We ran r2SCAN meta-GGA on AuIr2Sc3 (P4/mmm) and found that its calculated band gap with spin-orbit coupling is 0.00 eV.
When PdBiTe (Pmn21) is calculated with r²SCAN+rVV10, the calculated band gap with spin-orbit coupling is 0.00 eV. Measurements on PdBiTe (C2) find a band gap of 0 eV (a metal, no gap).
When SnBe7Cd24O32 (Cm) is calculated with HSE06 hybrid DFT, the calculated band gap with spin-orbit coupling is 0.53 eV, the density is 6.50 g/cm³ and the energy above competing phases is 89 meV/atom.
We ran r2SCAN meta-GGA on SnIn (P4/mmm) and found that its calculated band gap with spin-orbit coupling is 0.00 eV. Experimentally, SnIn (phase not stated) has a band gap of 0 eV (a metal, no gap).
We ran r2SCAN meta-GGA on UCr4Se8 (R-3m) and found that its calculated band gap with spin-orbit coupling is 0.00 eV.
When Cu6NbVTe8 (P-42m) is calculated with HSE06 hybrid DFT, the calculated band gap with spin-orbit coupling is 1.24 eV.
We ran r2SCAN meta-GGA on TaRu2Ge (I4/mmm) and found that its calculated band gap with spin-orbit coupling is 0.00 eV.
We ran HSE06 hybrid DFT on a randomly mixed alloy of Sc0.25La0.75VO4 (I41/amd) and found that its calculated band gap with spin-orbit coupling is 4.37 eV and its calculated gap bowing is 0.68 eV.
When AlTa2ZrC2 (P63/mmc) is calculated with r2SCAN meta-GGA, the calculated band gap with spin-orbit coupling is 0.00 eV.
When CuPt8Ca3 (R3m) is calculated with r2SCAN meta-GGA, the calculated band gap with spin-orbit coupling is 0.00 eV.
When Rb3U2TiS6 (C2/m) is calculated with r²SCAN+rVV10, the calculated band gap with spin-orbit coupling is 0.00 eV.
When Zn2PtMn (Fm-3m) is calculated with r2SCAN meta-GGA, the calculated band gap with spin-orbit coupling is 0.00 eV.
When BiPd2As (R-3m) is calculated with r2SCAN meta-GGA, the calculated band gap with spin-orbit coupling is 0.00 eV.
When PtNiZr2 (Amm2) is calculated with r2SCAN meta-GGA, the calculated band gap with spin-orbit coupling is 0.00 eV.
We ran r2SCAN meta-GGA on Fe2Zr4Hf3 (P-1) and found that its calculated band gap with spin-orbit coupling is 0.00 eV.
We ran r2SCAN meta-GGA on Pd6Ni2W (C2/m) and found that its calculated band gap with spin-orbit coupling is 0.00 eV.